Within r2SCAN+U and PBEsol+U, Bi12MnO20 (C2) is found to have a static relative permittivity of 42.6. In the lab, Bi12MnO20 (I23) shows a static permittivity of 39.4 (ceramic, microwave frequency, oxygen deficient).
Within DFT (PBEsol), KNa2POS3 (Cm) (+4.5% biaxial strain in the (001) plane) is found to have a static relative permittivity of 8.2.
Within r2SCAN meta-GGA, LaCuOTe (P4/nmm) is found to have a static relative permittivity of 19.3.
CsKS2 (Imm2) was studied in DFT (PBEsol), where its static relative permittivity equals 5.6.
KScTe2 (P63/mmc) was studied in DFT (PBEsol) (remark: doubtful), where its static relative permittivity equals 16.7.
Within DFT (PBEsol), SrCaS2 (R-3m) is found to have a static relative permittivity of 11.6.
Within r2SCAN+D4, with HSE06's ε∞, CoGa2O4 (Imma) is found to have a static relative permittivity of 10.4. In experiments on CoGa2O4 (spinel, Fd-3m), the static permittivity is 9.2.
Within DFT (PBEsol), zinc-blende AlAs is found to have a static relative permittivity of 11.5. In the lab, it shows a static permittivity of 10.06 (300 K).